With r2SCAN, we obtain for LaYGa4 [I-4m2] an incompressibility of 78 GPa.

Calculations on C7H6BFO3 [P-1] with r²SCAN+rVV10 yield a lattice vibrational free energy at 50 K of 194 meV atom⁻¹, a lattice vibrational free energy at 100 K of 192 meV atom⁻¹, a lattice vibrational free energy at 200 K of 186 meV atom⁻¹, a lattice vibrational free energy at 298 K of 176 meV atom⁻¹, a lattice vibrational free energy at 600 K of 126 meV atom⁻¹ and a lattice vibrational free energy at 1000 K of 22 meV atom⁻¹.

Calculations on Rh2Si [Pnma] with r2SCAN yield an E_form of -0.75 eV atom⁻¹.

With r²SCAN+rVV10, we obtain for AgCuSn2Te4 [Fmm2] (remark: metallic, and in good metals electrons carry most of the heat) a ratio of bulk modulus to shear modulus of 2.40, a longitudinal elastic wave velocity (vl) of 2.67 km s⁻¹, a shear sound velocity of 1.38 km s⁻¹, a vm of 1.55 km s⁻¹, a TD of 147 K and a theoretical minimum κL of 0.31 W/m-K.

Calculations on DyZnPO [R-3m] with r2SCAN yield a mh (∥ ab) of 0.33 m₀ and an effective hole mass along the crystallographic c axis of 4.2 m₀.

With r²SCAN+rVV10, we obtain for the (100) Ca2BiCrO6 surface [P2_1/c] (remark: about 1.2 eV less on a face of like energy) a semilocal ionisation potential IP = E_vac − EV of 4.75 eV and a semilocal electron affinity χ = E_vac − EC of 3.85 eV.

With r²SCAN with independent particles and r²SCANh's gap, we obtain for Cd2Sn2GeTe3Se2 [R3m] (gap: own, wavelength: 589, thickness: 500) a polarization-dependent absorption edge shift of 0.00 eV, an optical absorption coefficient α at 589 nm of 48.40 per μm, a photovoltaic efficiency limit for an absorber thickness of 500 nm of 32.0 % and a high-frequency dielectric constant ε∞ in the independent-particle approximation of 15.86.

Calculations on CuAs2F8 [C2/m] with r²SCAN+rVV10 (remark: elastically unstable) yield a second-order elastic constant C44 of -1.0 GPa, a second-order elastic constant C55 of 19.6 GPa, a second-order elastic constant C66 of -2.8 GPa, a second-order elastic constant C15 of -0.3 GPa, a second-order elastic constant C25 of 7.7 GPa and a second-order elastic constant C35 of 0.8 GPa.